| Crystal | Space group | System | Theory | Remark | Result |
|---|---|---|---|---|---|
| anti-K2NiF4-type Ca₄Sb₂O | - | substitutional Se impurity at the Sb site | r2SCAN+rVV10 with HSE06 band edges | - | (+/0) defect level above the top of the valence band 1.53 eV; (+/0) defect level below the bottom of the conduction band 0.01 eV |
| Ta₆O₁₉Te₂ | #176 | substitutional Tm impurity at the Te site | r2SCAN+rVV10 with HSE06 band edges | 4f levels left out | (3+/+) defect level above the top of the valence band 1.22 eV; (3+/+) defect level below the bottom of the conduction band 3.11 eV; (+/-) defect level above the top of the valence band 2.06 eV; (+/-) defect level below the bottom of the conduction band 2.27 eV |